## Hf$_{2}$TaN in R$\bar{3}$m
r²SCAN results
modulus of rigidity (G): 89 GPa
Young's modulus (Y): 231 GPa